First-principles data

* Cd2OZr4 (space group P-1): DFT (r2SCAN) cell volume V 135.9 Å³, number of atoms in the cell 7, volume per atom 19.42 Å³
* cubic lanthanum gallate: DFT-PBE cell volume V (5 atoms) 59.80 Å³
* Ga2HfTi (space group I41md): DFT (r2SCAN) cell volume V 280.2 Å³, number of formula units Z 4, volume per atom 17.51 Å³
* MgAl2O4 (space group Imma): MACE-MPA-0 (machine-learned potential) cell volume V (Z = 4) 268.6 Å³
* B2 MgSc (space group Pm-3m): DFT (r2SCAN) cell volume V (2 atoms) 46.58 Å³
* Ac2Bi3Li4Rb2Sb (space group Cm): DFT (r2SCAN) cell volume V 802.1 Å³, number of formula units Z 2, volume per atom 33.42 Å³
* MgCd2Sc6Al3 (space group C2/m): hybrid DFT (HSE06) cell volume V 497.7 Å³, number of formula units Z 2
* Al2FeTi (space group F-43m): AM05 cell volume V 211.1 Å³, number of atoms in the cell 16, volume per atom 13.19 Å³